Simulation summary

compound; symmetry; functional; result
BaNb₂O₆; R3m; r2SCAN meta-GGA; "cell volume V (hexagonal axes) 1137 Å³; number of atoms in the cell 81; volume per atom 14.04 Å³"
CsAsSe₂; P2₁/c; r2SCAN meta-GGA; "cell volume V 1132 Å³; number of formula units Z 8"
Fe₂Ni₅; C2/c; EAM (force field); "cell volume V (28 atoms) 313.4 Å³; volume per atom 11.19 Å³"
Mn₅Fe₂H₁₃; R3; r2SCAN meta-GGA; "cell volume V (hexagonal axes) 450.6 Å³; number of formula units Z 3; volume per atom 7.510 Å³"
Cr₂₃C₆; Fm3̄m; B3LYP; "cell volume V 1408 Å³; number of formula units Z 4"
BaTaN₂; P2₁/m; r2SCAN+rVV10; "cell volume V 132.6 Å³; number of formula units Z 2"
Zr₃TaC₄; R3̄m; PET-OMat-S (machine-learned potential); "cell volume V (hexagonal axes) 300.7 Å³; number of atoms in the cell 24"
Ti₃Nb₂N₅; R3̄m; GGA-PBE; "cell volume V (hexagonal axes) 302.3 Å³; number of formula units Z 3; volume per atom 10.08 Å³"
CuAl5Po8; C2; r2SCAN+rVV10; cell volume V (Z = 2) 922.6 Å³
LaRuRh; Imma; GGA-PBEsol; "cell volume V (Z = 4) 219.7 Å³; volume per atom 18.30 Å³"
CdHg₂S₂Se; Cmc2₁; HSE06 hybrid DFT; cell volume V (24 atoms) 649.0 Å³
Hf₃ZrCN₃; Pmm2; optB88-vdW; "cell volume V 96.06 Å³; number of formula units Z 1"